Calculated properties

- luberoite (Pt₅Se₄): r2SCANh conventional cell volume (18 atoms) 334.4 Å³, volume per atom 18.58 Å³